When Ba2Rh3Sn5 [Ibam] is calculated with r²SCAN, the calculated band gap is 0.00 eV. We ran HSE06 on Li2P2Se6 [C2/m] and found that its calculated band gap is 1.95 eV.